First-principles data

DFT (PBEsol) run on Mg2HfO4 (Imma) finished: volume of the conventional unit cell (Z = 4) = 328.8 Å³
DFT (r2SCAN) run on Ca2Ir2Ni (Immm) finished: volume of the conventional unit cell = 197.5 Å³, number of formula units Z = 2
rigid-ion Morse (force field) run on ZrSr2GeO6 (Fm-3m) finished: cell volume (40 atoms) = 506.0 Å³
DFT-LDA run on TiSn2O6 (P-31m) finished: volume of the unit cell = 99.79 Å³, number of atoms in the cell = 9
PET-OMat-S (machine-learned potential) run on GaNiV (P63/mmc) finished: volume of the unit cell = 76.73 Å³, number of formula units Z = 2, volume per atom = 12.79 Å³
MS-B86bl run on Ga2Al4AsSb5 (Pmm2) finished: unit cell volume (12 atoms) = 344.9 Å³, volume per atom = 28.74 Å³
DFT (r2SCAN) run on ScMg11Zn (C2/m) finished: unit-cell volume (26 atoms) = 574.6 Å³, volume per atom = 22.10 Å³
PET-OMAD-S+D3(BJ) (machine-learned potential) run on Ga3As2P (I-4m2) finished: unit cell volume (12 atoms) = 253.7 Å³
PET-OMat-S (machine-learned potential) run on IrCoGeSi (P21) finished: volume of the conventional unit cell (Z = 2) = 106.7 Å³
DFT (PBEsol) run on Ta5Cu (P-1) finished: volume of the conventional unit cell (6 atoms) = 100.6 Å³
DFT (r2SCAN) run on titanium silicon carbide (P63/mmc) finished: cell volume = 144.0 Å³, number of formula units Z = 2
r2SCAN-L run on B2 CoFe (Pm-3m) finished: unit cell volume (2 atoms) = 22.70 Å³
PBE+D4 run on cadmium telluride (P63/mmc) finished: cell volume (4 atoms) = 135.7 Å³
HISS run on germanium diselenide (Pbcn) finished: cell volume V = 293.0 Å³, number of formula units Z = 4
DFT (r2SCAN) run on GaLiN (P-3m1) finished: conventional cell volume (6 atoms) = 63.60 Å³
DFT (PBEsol) run on MoWCoNi2Si4 (C2) finished: unit-cell volume = 495.8 Å³, number of atoms in the cell = 36
MACE-MPA-0+D3(BJ) (machine-learned potential) run on Zr2CaSrO6 (Cmmm) finished: volume of the conventional unit cell (20 atoms) = 276.0 Å³, volume per atom = 13.80 Å³
DFT (r2SCAN) run on Sn2Ge3C7 (P3m1) finished: unit cell volume (12 atoms) = 153.8 Å³
DFT (PBEsol) run on AlAgSiTe4 (I-4) finished: unit cell volume = 413.4 Å³, number of formula units Z = 2, volume per atom = 29.53 Å³
rVV10 run on PtZrSi2 (Pmn21) finished: unit cell volume (8 atoms) = 129.5 Å³, volume per atom = 16.19 Å³
DFT-LDA run on Al2In3P5 (Imm2) finished: unit cell volume = 455.6 Å³, number of formula units Z = 2
r2SCAN+rVV10 run on Sr3As4O12I2 (R-3) finished: volume of the unit cell (hexagonal axes, 63 atoms) = 1083 Å³
DFT (PBE) run on AgCu2In (F-43m) finished: unit cell volume = 257.0 Å³, number of atoms in the cell = 16, volume per atom = 16.06 Å³
DFT (PBEsol) run on V2ZrN (Cmmm) finished: unit cell volume = 104.4 Å³, number of formula units Z = 2
DFT (r2SCAN) run on CaTa2N4 (Cmcm) finished: volume of the conventional unit cell = 332.6 Å³, number of formula units Z = 4
r2SCAN+rVV10 run on NiTa (P4/nmm) finished: unit cell volume (Z = 2) = 56.50 Å³
DFT (r2SCAN) run on AgScF4 (P4/mmm) finished: unit cell volume (Z = 1) = 75.80 Å³
DFT-LDA run on RbBr (Pm-3m) finished: unit-cell volume = 62.67 Å³, number of atoms in the cell = 2
r2SCAN+U+rVV10 run on CrMn2Rb6Cl12 (I4/mmm) finished: conventional cell volume (Z = 2) = 1205 Å³, volume per atom = 28.68 Å³
DFT (r2SCAN) run on InMn7N2 (P4/mmm) finished: volume of the conventional unit cell = 130.3 Å³, number of formula units Z = 1
DFT (r2SCAN) run on IrMn2N (P-6m2) finished: volume of the unit cell (Z = 1) = 45.36 Å³, volume per atom = 11.34 Å³
DFT (PBEsol) run on TiV2B4 (Immm) finished: unit-cell volume = 121.0 Å³, number of atoms in the cell = 14